Simulation summary

When ordered MgS0.5Se0.5 [P-4m2] is calculated with PET-OMat-S (machine-learned potential), the conventional cell volume (4 atoms) is 99.90 Å³.
We ran r2SCAN+rVV10 on IrCr2Se5 [P21/m] and found that its conventional cell volume is 1266 Å³ and its number of formula units Z is 8.
We ran DFT (PBEsol) on Hg2PbSTe2 [Imm2] and found that its conventional cell volume (12 atoms) is 415.1 Å³.
When Ni3Mg [P63/mmc] is calculated with DFT (PBEsol), the conventional cell volume is 94.01 Å³ and the number of atoms in the cell is 8.
We ran r2SCANh on Al2BiLaO6 [R3] and found that its conventional cell volume (hexagonal axes, 30 atoms) is 326.1 Å³.
We ran DFT (r2SCAN) on InPd2Ba3 [P21/c] and found that its conventional cell volume is 850.8 Å³ and its number of formula units Z is 4.
We ran BEEF-vdW on In4Sn4SbAs3 [P-43m] and found that its conventional cell volume is 379.7 Å³ and its number of formula units Z is 1.
We ran r2SCAN-L on GaAlN2 [Pmm2] and found that its conventional cell volume is 131.2 Å³ and its number of atoms in the cell is 12.
When rock-salt sodium bromide is calculated with DFT (r2SCAN), the conventional cell volume (Z = 4) is 210.6 Å³.
We ran RPBE on HgTlCl3 [Pnma] (remark: it relaxed far from the starting structure) and found that its conventional cell volume is 872.4 Å³, its number of formula units Z is 4 and its volume per atom is 43.62 Å³.
We ran r2SCAN+U on W2Fe4O9 [C2] and found that its conventional cell volume (Z = 4) is 677.4 Å³.
We ran r2SCAN+rVV10 on Al2NiTi [Cmcm] and found that its conventional cell volume is 228.0 Å³ and its number of formula units Z is 4.
We ran PBEsol+D3(BJ) on SrCsCO3F [P-6m2] and found that its conventional cell volume (7 atoms) is 117.4 Å³ and its volume per atom is 16.77 Å³.
We ran DFT (r2SCAN) on AlNaGe2As4 [I-4] and found that its conventional cell volume is 393.0 Å³, its number of atoms in the cell is 16 and its volume per atom is 24.56 Å³.
When cubic perovskite lead metastannate [Pm-3m] is calculated with SCAN, the conventional cell volume (5 atoms) is 67.64 Å³ and the volume per atom is 13.53 Å³.
We ran DFT (r2SCAN) on Al2B5 [C2/m] and found that its conventional cell volume (Z = 4) is 249.2 Å³.
When Co5Cr [Cm] is calculated with MEAM (force field), the conventional cell volume (12 atoms) is 133.1 Å³.
When Ti4SrBa5O14 [Amm2] is calculated with rigid-ion Morse (force field), the conventional cell volume is 676.7 Å³, the number of formula units Z is 2 and the volume per atom is 14.10 Å³.
We ran SevenNet-l3i5 (machine-learned potential) on CuV5 [P4/mmm] and found that its conventional cell volume (Z = 1) is 79.75 Å³.
We ran MACE-MPA-0 (machine-learned potential) on AlIn3P2Sb2 [P3m1] and found that its conventional cell volume is 233.9 Å³ and its number of atoms in the cell is 8.
We ran DFT (PBEsol) on U3Tl10K2O15 [Cm] and found that its conventional cell volume is 1154 Å³, its number of formula units Z is 2 and its volume per atom is 19.24 Å³.
When PdCo [P63/mmc] is calculated with DFT (PBEsol), the conventional cell volume (Z = 2) is 51.04 Å³ and the volume per atom is 12.76 Å³.
We ran DFT (PBEsol) on Pb2LaS3 [P-3m1] and found that its conventional cell volume (Z = 1) is 157.2 Å³.
We ran DFT (r2SCAN) on CrMo3 [P4/mmm] and found that its conventional cell volume is 58.53 Å³ and its number of formula units Z is 1.